Simulation summary

* GdAlO3 perovskite (Pnma): r2SCAN ΔE (1st peak − 1st inflection point) 3.0 eV